First-principles data

With MS-PBEl, we obtain for Mg2Sr3 in No. 123 a density of states within about 0.2 eV of the Fermi energy of 0.995 states/eV per atom.